Formula & Space group & Theory & Result \\
\hline
LaZrGe & P4/nmm & optB86b-vdW & unit cell volume (6 atoms) 150.6 Å³ \\
Hf2CP & P-3m1 & DFT-PBEsol & unit cell volume 59.21 Å³; number of formula units Z 1 \\
Na$_{2}$ClBr & R$\bar{3}$m & DFT (LDA) & unit cell volume (hexagonal axes) 269.9 Å³; number of formula units Z 3 \\
Pt & - & DFT-PBEsol & unit cell volume 60.14 Å³; number of atoms in the cell 4 \\
Pb$_{3}$Zr$_{2}$O$_{7}$ & I4/mmm & DFT-PBEsol & unit cell volume 358.7 Å³; number of atoms in the cell 24; volume per atom 14.94 Å³ \\
Ag$_{2}$HgSnS$_{4}$ & I$\bar{4}$2m & B1WC & unit cell volume (Z = 2) 381.6 Å³; volume per atom 23.85 Å³ \\
ZnSn$_{4}$SeTe$_{4}$ & I4mm & SG4 & unit cell volume 561.6 Å³; number of formula units Z 2; volume per atom 28.08 Å³ \\
Rb$_{2}$LuYO$_{4}$ & P2/m & DFT-r2SCAN & unit cell volume 133.3 Å³; number of formula units Z 1 \\
YLuAu$_{6}$ & Pmm2 & r2SCAN+rVV10 & unit cell volume (8 atoms) 152.7 Å³ \\
Sc$_{3}$Zn$_{2}$Ga & P4/mmm & DFT-PBEsol & unit cell volume 108.1 Å³; number of atoms in the cell 6 \\
Zr$_{2}$Sb$_{2}$O$_{7}$ & C2/c & DFT-r2SCAN & unit cell volume (44 atoms) 624.8 Å³ \\
NiCuAl$_{3}$ & P3m1 & SevenNet-l3i5 (machine-learned potential) & unit cell volume 71.74 Å³; number of atoms in the cell 5 \\